DFT results

When LiAg3O2 in Ibam, no. 72 is calculated with r²SCAN, the electron effective mass along [010] is 1.1 m_0, the electron m* (∥ a) is 1.1 m_0 and the electron effective mass along c is 1.3 m_0.